Compound  Space group  Theory  Result
tetragonal RbPbIBr<sub>2</sub>  P4/mbm  r2SCAN+rVV10  unit-cell volume 403.0 Å³; number of atoms in the cell 10
orthorhombic TaMo<sub>3</sub>  Immm  PET-OMat-S (machine-learned potential)  unit cell volume 130.4 Å³; number of atoms in the cell 8; volume per atom 16.30 Å³
NiLi7  Fm-3m  LAK  conventional cell volume (32 atoms) 535.4 Å³
triclinic C<sub>16</sub>H<sub>22</sub>Br<sub>6</sub>F<sub>2</sub>N<sub>2</sub>Sn  P-1  HSE06+D3(BJ)  cell volume 601.0 Å³; number of formula units Z 1